Calculated properties

1. h-BN in P63/mmc, As on N's site, in the growth that favours it most: r2SCAN+rVV10 with HSE06 band edges (remark: further charges may be stable) formation energy (E_F = E_g/2) 4.19 eV